{"formula": "Zr2Te3I", "sg": "P2_1/m", "xc": "r2SCAN+rVV10", "unit cell volume (Z = 2) [Å³]": 378.5}
{"formula": "silicon telluride (Si2Te3)", "sg": "P-3", "xc": "HSE06", "unit cell volume (Z = 8) [Å³]": 1640, "volume per atom [Å³]": 40.99}
{"formula": "AlIn2Ga2P3As2", "sg": "Cm", "xc": "GFN1-xTB (tight binding)", "unit cell volume [Å³]": 468.8, "number of formula units Z": 2, "volume per atom [Å³]": 23.44}
{"formula": "Sr4P2ClBr", "sg": "P2/m", "xc": "PBEsol", "unit cell volume [Å³]": 239.5, "number of formula units Z": 1, "volume per atom [Å³]": 29.94}
{"formula": "Ba3Y2O6", "sg": "I4/mmm", "xc": "r²SCAN", "unit cell volume (Z = 2) [Å³]": 411.0, "volume per atom [Å³]": 18.68}
{"formula": "ordered Hg0.5Mg0.5S0.75Te0.25", "sg": "P4mm", "xc": "r²SCAN", "unit cell volume (8 atoms) [Å³]": 181.7}
{"formula": "potassium hydroxide (KOH)", "sg": "Cmc2_1", "xc": "r²SCAN", "unit cell volume [Å³]": 163.0, "number of formula units Z": 4, "volume per atom [Å³]": 13.58}
{"formula": "CoCr2Se4 (cobalt chromium selenide)", "sg": "C2/m", "xc": "r2SCAN+rVV10", "unit cell volume (Z = 2) [Å³]": 261.0, "volume per atom [Å³]": 18.64}
{"formula": "Zn2Fe3MoO8 (zinc iron molybdenum oxide)", "sg": "R-3m", "xc": "r2SCAN+U", "unit cell volume (hexagonal axes, 42 atoms) [Å³]": 464.9}
{"formula": "Er2NiGe6 (erbium nickel germanide)", "sg": "Amm2", "xc": "r²SCAN", "unit cell volume [Å³]": 336.4, "number of atoms in the cell": 18, "volume per atom [Å³]": 18.69}
{"formula": "YAsTe", "sg": "P4/nmm", "xc": "HSE06", "unit cell volume [Å³]": 149.3, "number of atoms in the cell": 6}
{"formula": "K3RbSr4Bi4", "sg": "I4mm", "xc": "r²SCAN", "unit cell volume [Å³]": 1119, "number of formula units Z": 2}
{"formula": "Nb5N6 (niobium nitride)", "sg": "P6_3/mcm", "xc": "PBE", "unit cell volume (Z = 2) [Å³]": 245.9}
{"formula": "Na3BaCa2P2Sb", "sg": "Amm2", "xc": "AM05", "unit cell volume [Å³]": 470.5, "number of formula units Z": 2}
{"formula": "MgNiGaO4 (magnesium nickel gallium oxide)", "sg": "Imma", "xc": "PBEsol", "unit cell volume (28 atoms) [Å³]": 275.5}
{"formula": "B3 titanium carbide", "xc": "PET-OMat-S (machine-learned potential)", "unit cell volume (Z = 4) [Å³]": 106.2}
{"formula": "WTi3O8", "sg": "P2/m", "xc": "PBEsol", "unit cell volume (12 atoms) [Å³]": 126.8}
{"formula": "Ti2Se5 (titanium selenide)", "sg": "P2_1/m", "xc": "r2SCAN+rVV10", "unit cell volume [Å³]": 309.4, "number of formula units Z": 2, "volume per atom [Å³]": 22.10}
{"formula": "LaYGa2O6 (lanthanum yttrium gallium oxide)", "sg": "R32", "xc": "MACE-MPA-0 (machine-learned potential)", "unit cell volume (hexagonal axes, 30 atoms) [Å³]": 353.5, "volume per atom [Å³]": 11.78}
{"formula": "CsRbK2OI2", "sg": "I4mm", "xc": "PBEsol", "unit cell volume (14 atoms) [Å³]": 527.8}
{"formula": "Cu3Al4Si4", "sg": "Ibam", "xc": "PBEsol", "unit cell volume [Å³]": 632.7, "number of atoms in the cell": 44}
{"formula": "RbSc2NTe2", "sg": "P4/mmm", "xc": "r2SCAN+rVV10", "unit cell volume (Z = 1) [Å³]": 156.2, "volume per atom [Å³]": 26.04}
{"formula": "intermetallic YScPd2", "sg": "Fm-3m", "xc": "SevenNet-l3i5 (machine-learned potential)", "unit cell volume [Å³]": 321.2, "number of atoms in the cell": 16}
{"formula": "intermetallic Ba2MgBi2", "sg": "Cmc2_1", "xc": "SevenNet-l3i5 (machine-learned potential)", "unit cell volume [Å³]": 845.2, "number of atoms in the cell": 20}